Crystal	Symmetry	System	Theory	Remark	Result
MnAl6	Cmcm	-1.5% uniaxial strain along [001]	PET-OMAD-S (machine-learned potential)	-	cell volume per atom 14.9 Å^3/atom
TiSiC2	P3m1	at 3 GPa	r2SCAN	-	lowest ω_opt(Γ) (< 0 if imaginary) 209.1 cm^-1; lattice thermal conductivity at room temperature, averaged over x, y and z 104.3 W/mK; lattice thermal conductivity perpendicular to the c axis at room temperature 122.4 W/mK; lattice thermal conductivity parallel to c (300 K) 68.16 W/mK; isotropic average of the lattice thermal conductivity tensor at room temperature in the absence of isotopic disorder 112.8 W/mK
In2Cu2Mg	Pmmn	-	r2SCAN	metallic, and in good metals electrons carry most of the heat	B/G 1.87; compressional wave velocity 4.39 km s⁻¹; sound velocity vT (shear mode) 2.45 km s⁻¹; average sound velocity 2.73 km s⁻¹; Debye temperature θD 308 K; κ_min 0.74 W/mK
Sr2CaP2	Cmc21	-	Boltzmann equation in r2SCAN+rVV10	-	proportion of κ_lat due to interband phonon tunnelling at room temperature (r2SCAN with vdW interactions) 8.00 %; ratio of maximum to minimum directional lattice thermal conductivity at room temperature from the Boltzmann transport equation with the r2SCAN functional 1.34; 300 K lattice thermal conductivity (LTC) in the lowest-κ direction from r2SCAN Boltzmann transport calculations 1.76 W/mK; mean relative phonon linewidth at room temperature (dispersion-corrected r2SCAN) 2.3 %; directionally averaged lattice thermal conductivity κL at room temperature from the r2SCAN phonon BTE 1.97 W/mK
CuLaSb2	P4/nmm	-	r2SCAN	-	ρa(300 K) 22 μΩ cm; resistivity ρc at room temperature 300 μΩ cm
Pt2Mg3Sc3	P4/mmm	-	r2SCAN	-	cell volume per atom 20.4 Å^3/atom
AgK4RbSb2	R-3m	-	PBEsol+D4+SOC	-	cell volume per atom 36.0 Å^3/atom
Re2OBr8	P-1	-	r2SCAN+rVV10	-	⟨q_Bader⟩(Re) 1.76 e; ⟨q_Bader⟩(O) -0.92 e; ⟨q_Bader⟩(Br) -0.32 e